## NiAs-type magnesium sulfide (space group #194), temperature: 300, grain: 20
r2SCAN+rVV10 results
κL along the highest-κ direction at 300 K (r2SCAN, BTE): 11.35 W m-1 K-1
lattice contribution to the thermal conductivity at 300 K (directional average, single isotope per element, r2SCAN + BTE): 10.85 W m-1 K-1
τ_4ph⁻¹/τ_tot⁻¹ for heat-carrying modes (r2SCAN-BTE, T = 300 K): 14.4 %
phonon mean free path at 50% cumulative lattice thermal conductivity at 300 K (BTE, r2SCAN): 14.4 nm
lattice thermal conductivity κa at 300 K from r2SCAN BTE calculations: 9.78 W m-1 K-1
phonon thermal conductivity along b at 300 K from r²SCAN Boltzmann transport calculations: 9.78 W m-1 K-1

## yttrium carbodiimide (Y2(CN2)3) (space group #167)
r²SCAN results
κL along the highest-κ direction at 300 K (r2SCAN, BTE): 3.92 W m-1 K-1

## Ce1 O8 Pd6 (space group #225), temperature: 300
r²SCAN results
κL along the highest-κ direction at 300 K (r2SCAN, BTE): 34.15 W m-1 K-1
lattice contribution to the thermal conductivity at 300 K (directional average, single isotope per element, r2SCAN + BTE): 38.51 W m-1 K-1
τ_4ph⁻¹/τ_tot⁻¹ for heat-carrying modes (r2SCAN-BTE, T = 300 K): 5.6 %
phonon mean free path at 50% cumulative lattice thermal conductivity at 300 K (BTE, r2SCAN): 185.3 nm
lattice thermal conductivity κa at 300 K from r2SCAN BTE calculations: 34.15 W m-1 K-1
phonon thermal conductivity along b at 300 K from r²SCAN Boltzmann transport calculations: 34.15 W m-1 K-1

## GaGeCN (space group P3m1), temperature: 300
r²SCAN results
κL along the highest-κ direction at 300 K (r2SCAN, BTE): 187.61 W m-1 K-1
lattice contribution to the thermal conductivity at 300 K (directional average, single isotope per element, r2SCAN + BTE): 260.24 W m-1 K-1
τ_4ph⁻¹/τ_tot⁻¹ for heat-carrying modes (r2SCAN-BTE, T = 300 K): 2.9 %
phonon mean free path at 50% cumulative lattice thermal conductivity at 300 K (BTE, r2SCAN): 457.2 nm
lattice thermal conductivity κa at 300 K from r2SCAN BTE calculations: 187.61 W m-1 K-1
phonon thermal conductivity along b at 300 K from r²SCAN Boltzmann transport calculations: 187.61 W m-1 K-1